Computed values

When W4Pt2C3 in P63/mmc is calculated with DFT (r2SCAN), the density is 17.63 g/cm³, the energy above competing phases is 53 meV/atom, the cohesive energy is 7.52 eV/atom and the states at Fermi level is 0.37 per eV per atom.